Simulation summary

GFN1-xTB (tight binding) predicts that SnGe9Si6 (space group P3m1) has a unit cell volume of 379.9 Å³ and a number of formula units Z of 1.

rVV10 gives AcFBrI (space group R3m) a unit cell volume (hexagonal axes, Z = 3) of 377.0 Å³.

r²SCAN predicts that NiPaTe (space group P4/nmm) has a unit cell volume (6 atoms) of 148.0 Å³.

GGA-PBE gives Bi<sub>2</sub>CdS<sub>4</sub> (space group Fd-3m) a unit cell volume (56 atoms) of 1544 Å³ and a volume per atom of 27.58 Å³.

r²SCAN gives Lu<sub>2</sub>Hf<sub>2</sub>ZrC<sub>2</sub>N<sub>3</sub> (space group I4/mmm) a unit cell volume (Z = 2) of 253.6 Å³.

GGA-PBE predicts that Zr<sub>2</sub>Au (space group I4/mmm) has a unit cell volume of 127.9 Å³ and a number of formula units Z of 2.

SOGGA11 gives Ga2NP (space group P3m1) a unit cell volume of 124.5 Å³ and a number of atoms in the cell of 8.

GGA-PBE gives Dy2CI2 (space group P-3m1) a unit cell volume of 149.0 Å³ and a number of formula units Z of 1.

r²SCAN+rVV10 gives CuNb<sub>3</sub>O<sub>8</sub> (space group P2<sub>1</sub>/c) a unit cell volume of 548.6 Å³ and a number of formula units Z of 4.

r²SCAN gives FeScGaAlN<sub>4</sub> (space group Pc) a unit cell volume (Z = 2) of 189.6 Å³.

r²SCAN gives Li2Nb3O3 (space group I4/mmm) a unit cell volume of 184.8 Å³ and a number of atoms in the cell of 16.

PET-OMAD-S (machine-learned potential) gives Ba<sub>2</sub>BN<sub>2</sub>Cl (space group R-3m) a unit cell volume (hexagonal axes, Z = 3) of 428.3 Å³ and a volume per atom of 23.80 Å³.

BEEF-vdW gives Mg2In2IBr3Cl2 (space group Fmmm) a unit cell volume of 1229 Å³ and a number of formula units Z of 4.

HISS predicts that HfNb<sub>2</sub> (space group Cmcm) has a unit cell volume (Z = 4) of 234.0 Å³.

HSE predicts that Sr<sub>3</sub>Al<sub>2</sub>In<sub>4</sub> (space group C2/m) has a unit cell volume of 526.0 Å³ and a number of atoms in the cell of 18.

PET-OMat-S (machine-learned potential) predicts that PtCuPTe<sub>2</sub> (space group Cmc2<sub>1</sub>) has a unit cell volume (20 atoms) of 440.8 Å³.